Computed values

With HSE06+D3(BJ), we obtain for BiSb₃Te₆ (#6) (remark: doubtful: it includes the strain energy of another functional's geometry) a mixing energy relative to Sb₂Te₃ and Bi₂Te₃ in the R3̄m structure of 1.454 meV per atom.